First-principles data

L12 NiPt₃ by r²SCAN -> net magnetic moment 0.00 μB/formula unit
K₂Na₃TlO₄ in Ibam, #72 by r²SCAN -> magnetic moment 0.00 μB/formula unit
Ni₂SiO₅ in C2, #5 by r²SCAN+U -> net magnetic moment 0.00 μB/formula unit
Na₆CaBi₂Mg₂HgO₁₂ in P2, #3 by r²SCAN -> net moment 0.00 μB/formula unit
YCo₂Cu₃ in Cmmm, #65 by r²SCAN -> total magnetic moment 0.00 μB/formula unit
Dy₂Ru₂Be in Immm, #71 by r²SCAN (remark: 4f moments left out) -> M_tot 0.00 μB per formula unit
Fe₃CoB₃ in I-4m2, #119 by r²SCAN -> total spin moment per formula unit 6.81 μB
MnReO₄ in P-1, #2 by r²SCAN -> total spin moment 0.00 μB per formula unit
Y₂Co₇B₃ in P6/mmm, #191 by r²SCAN -> magnetic moment per formula unit 5.67 μB
(C₃N₃Cl₃)(CCl₄) in P3, #143 by r²SCAN+D4 -> net magnetic moment 0.00 μB per formula unit
Mg₂Co₄As₃P in Amm2, #38 by GGA-PBEsol (remark: another spin order may be lower) -> total magnetic moment per formula unit 1.81 μ_B
Ca₂Sb in I4/mmm, #139 by r²SCAN+rVV10 -> magnetic moment per formula unit 0.00 μB
YbZnSi in P63/mmc by HSE -> magnetic moment 0.00 μB per formula unit
Ac₄PtTl₁₂ in Im-3m, #229 by r²SCAN -> magnetic moment 0.00 μB/formula unit
ZrFe₆Ge₆ in P6/mmm, #191 by GGA-PBE -> total spin moment 0.00 μB per formula unit
SrIrFeB₂ in I-4m2, #119 by HSE (remark: another spin order may be lower) -> magnetic moment 2.43 μB per formula unit
Cs₄RbI₅ in I4/m, #87 by r²SCAN -> M_tot 0.00 μB per formula unit
Fe₂Mn₃Pt in P-3m1, #164 by revTPSS (remark: another spin order may be lower) -> total magnetic moment per formula unit 11.05 μ_B
francium oxide in P-3m1, #164 by r²SCAN+rVV10 -> total magnetic moment per formula unit 0.00 μ_B
TaVPt6 in Cmmm by vdW-DF (remark: another spin order may be lower) -> magnetic moment 0.96 μB per formula unit
Co₃NiMn₄ in Im-3m, #229 by PBEsol+SOC -> magnetic moment 17.03 μB/formula unit
SrMnFe₃As₃ in P4/nmm, #129 by GGA-PBE -> net magnetic moment 0.00 μB per formula unit
B20-type manganese monogermanide by WC (remark: other calculations of this phase find no net moment) -> net magnetic moment 1.99 μB/formula unit
NiBO₂ in I-42d, #122 by HSE -> net moment 1.0 μB/formula unit
Ba6V2O11 in Pm by r²SCAN -> magnetic moment per formula unit 0.00 μB
Ca4Au3Sb in I4/mmm by r²SCAN+rVV10 -> magnetic moment 0.00 μB/formula unit
Mn₂Fe₅Ga in I4/mmm, #139 by GGA-PBEsol (remark: doubtful; another spin order may be lower) -> total magnetic moment per formula unit 10.18 μB
TiGa₂Sn₂ in Pmmn, #59 by r²SCAN -> total spin moment per formula unit 0.00 μB
ScNi2B2C in I4/mmm by r²SCAN -> total magnetic moment 0.00 μB/formula unit
LiScSi₂O₆ pyroxene in C2/c, #15 by r²SCAN+rVV10 -> total spin moment per formula unit 0.00 μB
Y₄BiTe₃ in R-3m, #166 by r²SCAN+D4 -> magnetic moment 0.00 μB/formula unit
RuOClF in Imm2, #44 by r²SCAN+rVV10 -> net magnetic moment 0.00 μB/formula unit